{"compound": "CaCd2ZnO4", "space_group": "Imma", "method": "r²SCAN+rVV10", "volume of the conventional unit cell (Z = 4) [Å³]": 391.2}
{"compound": "cubic BaZrO3", "method": "r²SCAN", "volume of the conventional unit cell [Å³]": 74.35, "number of atoms in the cell": 5, "volume per atom [Å³]": 14.87}